DFT results

Calculations on CsHPO3F (caesium hydrogen monofluorophosphate) (space group P-1) with r2SCAN yield an average electron effective mass of 0.50 m_e.
With PBE0, we obtain for a defect pair of substitutional B on the Be site and substitutional Li on the Be site in wurtzite beryllium monoxide (remark: some electrons of B_Be–Li_Be(-4) may be the host's own; B_Be–Li_Be(-4) may not be converged; B_Be–Li_Be(-6) can rearrange into a lower defect; some electrons of B_Be–Li_Be(-6) may be the host's own; B_Be–Li_Be(-6) may not be converged) a (6−/4−) transition level above the valence band of 9.79 eV.
With r2SCAN, we obtain for VRh (space group Cmmm) a ρ of 9.45 g/cm³ and a cohesive energy of 5.49 eV per atom.
Calculations on C24H16Cl4Cu2FeN8 (space group P-1) with r2SCAN+rVV10 yield an electron effective mass me* at 22° to [1−1−1] of 2.9 m_e, an electron effective mass me* at 18° to [110] of 8.9 m_e and an electron effective mass me* at 19° to [1−11] of 12 m_e.
With r2SCAN, we obtain for BaAuO2 (space group P63/mmc) a real part of the dielectric function at 633 nm of 4.7 and an ε″(633 nm) of 3.9.
Calculations on inverse spinel magnesium aluminium oxide (space group P4_122) with r2SCAN yield a κL along the highest-κ direction at 300 K (r2SCAN, BTE) of 47.70 W m-1 K-1.
Calculations on Sr2Ir2In (space group C2/c) with r2SCAN yield a ρλ along the worst axis of 43.9 ×10⁻¹⁶ Ω m².
Calculations on As on N's site next to B on Ga's site in wurtzite GaN (space group P63mc) with HSE06 yield a complex binding energy for (As_N–B_Ga)²⁺ formed from As_N⁺ + B_Ga⁺ (positive = bound) of 1.63 eV, a complex binding energy for (As_N–B_Ga)⁺ formed from As_N⁺ + B_Ga⁰ (positive = bound) of 1.19 eV and a complex binding energy for (As_N–B_Ga)⁰ formed from As_N⁰ + B_Ga⁰ (positive = bound) of 0.96 eV.
Calculations on Bi2SnS5 (space group P2_1/m) with r2SCAN yield an E_f of -0.43 eV per atom.
Calculations on ScMnRu2C (space group P4/mmm) with r2SCAN yield a G of 105 GPa, an E-modulus of 270 GPa, a transverse contraction ratio of 0.28, a ρ of 7.92 g/cm³, a B of 205 GPa and an AU of 0.68.
With HSE06, we obtain for Sc6HfNb5O24 (space group P-1) a calculated E_gap of 4.92 eV.
With r2SCAN+SOC, we obtain for InB4P3As2 (space group I-4m2) a mean atomic volume of 15.6 Å3/atom.
Calculations on Y3Ga3AlGe2 (space group P-62m) with r2SCAN yield a L* value of 80, an a* value of 2, a yellowness (b*) of 0.00 and a CIE 1976 a,b chroma of 2.
Calculations on SrSnF6 (space group Fm-3m) with r2SCAN (remark: has imaginary modes; without LO-TO splitting) yield a highest Γ-point phonon frequency of 615 1/cm.
With r2SCAN+rVV10, quasi-harmonic to first order, we obtain for NaC3 (space group P-3m1) a mean linear thermal expansion coefficient at 300 K from r2SCAN of 21.9 ppm/K, a r2SCAN Grüneisen parameter γ at 300 K of 1.25 and an isochoric temperature derivative of pressure at 300 K from r2SCAN of 1.78 MPa/K.
Calculations on CdGeN2 (cadmium germanium nitride) (space group I-42d) (at 300 K) with r2SCAN yield a phonon frequency below which 50% of the heat is carried for a grain size of 100 nm of 79 1/cm and a phonon frequency below which 90% of the heat is carried for a grain size of 100 nm of 216 1/cm.
Calculations on AuInSn2 (space group P4mm) with HSE06 (remark: doubtful: it relaxed to a cell whose proportions differ from the given one's by over 8%) yield a calculated E_gap of 0.00 eV.
Calculations on Tl2AgVCl6 (space group C2/m) with r2SCAN+U+rVV10 yield a Vzz(Tl) of 0.70 ×10²¹ V/m², an asymmetry parameter of the electric field gradient at Tl of 0.45, a Vzz(Ag) of -2.32 ×10²¹ V/m², an asymmetry parameter of the electric field gradient at Ag of 0.09, a Vzz(V) of 6.98 ×10²¹ V/m² and an asymmetry parameter of the electric field gradient at V of 0.60.
Calculations on Ag2InBS4 (space group I-4) with r2SCAN yield an effective LO phonon energy ħω_LO of 34 meV.
Calculations on ScInO (space group R-3m) with PBEsol yield a mean atomic volume of 17.2 Å3/atom.
Calculations on Mg2HfIn (space group P4/mmm) with r2SCAN yield a mean Bader atomic volume of magnesium of 7.3 Å^3, a mean Bader atomic volume of hafnium of 32.1 Å^3 and a mean Bader atomic volume of indium of 37.2 Å^3.
With r2SCAN+rVV10, we obtain for a-Si66N26C8 (mass density 2.588 g cm⁻³) (remark: a learned potential made the glass) a κ_min (Cahill-Pohl, 300 K) of 1.3 W m-1 K-1, a high-T Cahill-Watson-Pohl minimum thermal conductivity of 1.7 W m-1 K-1, a longitudinal sound velocity vl of 8.48 km/s and a transverse speed of sound of 5.02 km/s.
With r2SCAN+rVV10 with HSE06 band edges, we obtain for P21/c As2Se3(010) on I4mm Pb2ZrTiO6(110) [perovskite (100)] an Ev(film) - Ev(substrate) of -0.05 eV.
Calculations on Mg2VPt9 (space group P4/mmm) with r2SCAN+SOC yield a V orbital moment for magnetization along the c axis of 0.041 Bohr magnetons and an orbital moment of V for a-axis magnetisation of 0.062 Bohr magnetons.